Formula & Space group & Method & Theoretical bandgap [eV] \\
\hline
Ba2SrUO6 & P21/c & HSE06 hybrid DFT & 4.17 \\